compound & space group & case & theory & HSE06-D4 adsorption energy of CO [eV] \\
\hline
silver aluminum hafnium selenide AgAlHfSe$_{4}$ & P4$_{1}$22, tetragonal & (1 1 0) face, slab: large & the study of adsorption in HSE06+D4 (starting from r²SCAN's structures) & -0.88 \\